Calculated properties

When zinc-blende BP (space group F-43m) (+3.38% shear strain between [110] and [001]) is calculated with GFN1-xTB (tight binding), the reciprocal of the direction-averaged inverse hole effective mass is 0.259 m_e, the strain energy is 6.771 meV atom⁻¹ and the τ is 5.364 GPa.

When SrGaSiH (space group #156) is calculated with GGA-PBEsol (remark: doubtful: the gap is so narrow that the bands may be inverted), the reciprocal of the direction-averaged inverse hole effective mass is 0.534 m_e.